Calculated properties

| Formula | Space group | Theory | Remark | Result |
|---|---|---|---|---|
| barium copper selenide (BaCu$_2$Se$_2$) | I4/mmm, tetragonal | r²SCAN | - | lattice vibrational entropy at 50 K 43.0 J/(mol K); lattice vibrational entropy at 100 K 102.0 J/(mol K); lattice vibrational entropy at 200 K 179.5 J/(mol K); lattice vibrational entropy at 298 K 227.5 J/(mol K); lattice vibrational entropy at 600 K 313.5 J/(mol K); lattice vibrational entropy at 1000 K 377.0 J/(mol K) |
| ytterbium nickel boride (Yb$_2$Ni$_{21}$B$_6$) | Fm-3m, cubic | r²SCAN | - | convex hull distance ΔE$_{hull}$ 16 meV per atom; cohesive energy E$_c$ 5.07 eV atom⁻¹; electronic density of states at the Fermi level N(E$_F$) 0.84 per eV per atom; band value of the electronic specific heat coefficient 57.7 mJ/(mol K²); crystallographic density D$_x$ 9.28 g/cm^3; ΔH$_f$ (incl. SOC) -0.287 eV atom⁻¹ |
| La-Au-Ga compound LaAuGa | Pnma, orthorhombic | r²SCAN | - | convex hull distance ΔE$_{hull}$ 43 meV per atom; cohesive energy E$_c$ 4.26 eV atom⁻¹; electronic density of states at the Fermi level N(E$_F$) 0.84 per eV per atom; band value of the electronic specific heat coefficient 5.91 mJ/(mol K²); crystallographic density D$_x$ 9.63 g/cm^3; ΔH$_f$ (incl. SOC) -0.888 eV atom⁻¹ |
| La-Ag-In compound LaAg$_3$In$_2$ | Cmmm, orthorhombic | r²SCAN | - | convex hull distance ΔE$_{hull}$ 4 meV per atom; cohesive energy E$_c$ 3.23 eV atom⁻¹; electronic density of states at the Fermi level N(E$_F$) 0.40 per eV per atom; band value of the electronic specific heat coefficient 5.70 mJ/(mol K²); crystallographic density D$_x$ 8.45 g/cm^3 |
| calcium molybdenum nitride (Ca$_2$MoN$_3$) | C2/c, monoclinic | r²SCAN | - | convex hull distance ΔE$_{hull}$ 103 meV per atom; cohesive energy E$_c$ 5.09 eV atom⁻¹; electronic density of states at the Fermi level N(E$_F$) 0.24 per eV per atom; band value of the electronic specific heat coefficient 3.36 mJ/(mol K²); crystallographic density D$_x$ 4.16 g/cm^3 |
| Ba2YCu4O8 | Cmmm | r²SCAN | - | lattice vibrational entropy at 50 K 27 J/(mol K); lattice vibrational entropy at 100 K 100 J/(mol K); lattice vibrational entropy at 200 K 246 J/(mol K); lattice vibrational entropy at 298 K 362 J/(mol K); lattice vibrational entropy at 600 K 598 J/(mol K); lattice vibrational entropy at 1000 K 784 J/(mol K) |
| lithium neptunium hafnium sulfide (Li$_3$NpHf$_2$S$_6$) | C2/m, monoclinic | r²SCAN | - | convex hull distance ΔE$_{hull}$ 56 meV per atom; cohesive energy E$_c$ 5.03 eV atom⁻¹; electronic density of states at the Fermi level N(E$_F$) 0.28 per eV per atom; band value of the electronic specific heat coefficient 7.9 mJ/(mol K²); crystallographic density D$_x$ 6.02 g/cm^3; ΔH$_f$ (incl. SOC) -1.724 eV atom⁻¹ |
| barium strontium sulfide (Ba$_3$SrS$_4$) | Cmmm, orthorhombic | r2SCAN+rVV10 | - | lattice vibrational entropy at 50 K 38.4 J/(mol K); lattice vibrational entropy at 100 K 113.6 J/(mol K); lattice vibrational entropy at 200 K 228.0 J/(mol K); lattice vibrational entropy at 298 K 302.4 J/(mol K); lattice vibrational entropy at 600 K 439.2 J/(mol K); lattice vibrational entropy at 1000 K 540.0 J/(mol K) |
| Sc-Mg-Ag compound Sc$_4$Mg$_3$Ag$_3$ | P4mm, tetragonal | PET-MAD, harmonic, at constant volume, on a structure that the potential relaxed and DFT didn't | - | constant-volume heat capacity C$_V$ at 298 K (MLIP, harmonic approximation) 237 J/(mol K) |
| ScPdPtZn | F-43m | r²SCAN | - | convex hull distance ΔE$_{hull}$ 30 meV per atom; cohesive energy E$_c$ 4.75 eV atom⁻¹; electronic density of states at the Fermi level N(E$_F$) 0.49 per eV per atom; band value of the electronic specific heat coefficient 4.64 mJ/(mol K²); crystallographic density D$_x$ 10.84 g/cm^3; ΔH$_f$ (incl. SOC) -0.910 eV atom⁻¹ |
| a-Si$_{0.76}$C$_{0.06}$H$_{0.18}$ (2.363 g/cc) | - | r2SCAN+rVV10 | a learned potential made the glass; the alloy has partly unmixed | S$_{vib}$(300 K) 2.07 k_B per atom; zero-point energy 99.1 meV per atom |
| amorphous Ge31In18S41Te10 | - | r2SCAN+rVV10 | a learned potential made the glass | S$_{vib}$(300 K) 4.47 k_B per atom; zero-point energy 30.8 meV per atom |